{"compound": "amorphous S42Sb36Ge22", "method": "r²SCAN+rVV10", "remark": "a learned potential made the glass", "volumetric mass density [g/cm³]": 4.41}
{"compound": "orthorhombic Sc2Ni3Rh3B4", "space_group": "Cmmm, orthorhombic", "method": "DFT-r2SCAN", "crystal density [g/cm³]": 7.413, "mean nearest-neighbour distance [Å]": 2.248, "lattice parameter a [Å]": 5.141, "b [Å]": 8.688, "unit-cell parameter c [Å]": 6.198, "mean Rh–neighbor distance (4 nearest neighbors) [Å]": 2.140}
{"compound": "ordered chalcopyrite zinc tin phosphide", "lab value": "density = 4.52 g/cm³ (chalcopyrite, 298 K, X-ray)", "method": "DFT-r2SCAN", "crystal density [g/cm³]": 4.52, "decomposition energy ΔEd (compound minus competing phases) [meV atom⁻¹]": -26, "E_coh per atom [eV atom⁻¹]": 3.14}
{"compound": "åkermanite-type Ba2MnGe2O7", "method": "r²SCAN+U", "crystal density [g/cm³]": 4.85, "decomposition energy ΔEd (compound minus competing phases) [meV atom⁻¹]": -26}